First-principles data

Fe2MnHf3 (P4/mmm, no. 123) by r2SCAN meta-GGA => unit cell volume 96.18 Å³, number of formula units Z 1, volume per atom 16.03 Å³